Computed values

aluminum fluoride oxide (AlOF) (Pnma, no. 62) / r²SCAN / energy above hull 35 meV/atom / cohesive energy 5.96 eV/atom / density 3.33 g/cm³
Cs2KAgF6 (Fm-3m) / r²SCAN / highest phonon frequency 477 cm-1 / highest longitudinal phonon frequency at gamma 472 cm-1 / mean phonon frequency 179 cm-1 / Debye temperature of the mean phonon frequency 344 K / widest phonon gap 151 cm-1 / zero point energy 33.4 meV/atom